| formula | symmetry | case | theory | conduction band minimum below the vacuum level [eV] |
|---|---|---|---|---|
| triclinic RbCl3 | P-1 | (100) slab, d_slab = 11.0 Å | r²SCAN | 4.57 |
| monoclinic Cu2CdSnTe3Se | Cm | (110) slab, terminated by half a layer of Cd, with Te beneath, from the bulk band edges | r2SCAN+rVV10 | 4.71 |